DFT results

## monoclinic ScMgZn11 (#12)
DFT (r2SCAN) results
energy above the hull (EAH): 61 meV atom⁻¹
cohesive energy of the solid: 1.82 eV per atom
N(EF): 0.20 per eV per atom
unrenormalized Sommerfeld coefficient γ0: 6.0 mJ/(mol K²)
volumetric mass density: 6.62 g/cm^3

## Ba8RhPdAg2 (P2/m)
DFT (r2SCAN) results
energy above the hull (EAH): 27 meV atom⁻¹
cohesive energy of the solid: 2.89 eV per atom
N(EF): 0.47 per eV per atom
unrenormalized Sommerfeld coefficient γ0: 13.2 mJ/(mol K²)
volumetric mass density: 4.46 g/cm^3

## hexagonal UPtIn (#189)
DFT (r2SCAN) results
energy above the hull (EAH): 0.0 meV atom⁻¹
cohesive energy of the solid: 5.27 eV per atom
N(EF): 0.71 per eV per atom
unrenormalized Sommerfeld coefficient γ0: 5.04 mJ/(mol K²)
volumetric mass density: 13.62 g/cm^3
formation energy per atom including spin-orbit coupling: -0.749 eV per atom

## CaEu2TaO6 (P21/c)
DFT (r2SCAN) results
energy above the hull (EAH): 0.0 meV atom⁻¹
cohesive energy of the solid: 6.50 eV per atom
N(EF): 1.04 per eV per atom
unrenormalized Sommerfeld coefficient γ0: 24.5 mJ/(mol K²)
volumetric mass density: 7.55 g/cm^3
formation energy per atom including spin-orbit coupling: -3.359 eV per atom

## monoclinic Hf4PdCuP2 (#6)
DFT (r2SCAN) results
energy above the hull (EAH): 79 meV atom⁻¹
cohesive energy of the solid: 5.94 eV per atom
N(EF): 0.51 per eV per atom
unrenormalized Sommerfeld coefficient γ0: 9.52 mJ/(mol K²)
volumetric mass density: 11.52 g/cm^3
formation energy per atom including spin-orbit coupling: -0.911 eV per atom

## orthorhombic ZrTiMn (#74)
DFT (r2SCAN) results
energy above the hull (EAH): 10 meV atom⁻¹
cohesive energy of the solid: 4.61 eV per atom
N(EF): 0.99 per eV per atom
unrenormalized Sommerfeld coefficient γ0: 6.96 mJ/(mol K²)
volumetric mass density: 5.89 g/cm^3

## tetragonal NdMg12 (#139)
DFT (r2SCAN) results
energy above the hull (EAH): 0.0 meV atom⁻¹
N(EF): 0.36 per eV per atom
unrenormalized Sommerfeld coefficient γ0: 10.9 mJ/(mol K²)
volumetric mass density: 2.33 g/cm^3

## La2Ni3Ge (P-6m2)
DFT (r2SCAN) results
energy above the hull (EAH): 30 meV atom⁻¹
cohesive energy of the solid: 4.78 eV per atom
N(EF): 0.52 per eV per atom
unrenormalized Sommerfeld coefficient γ0: 7.26 mJ/(mol K²)
volumetric mass density: 7.24 g/cm^3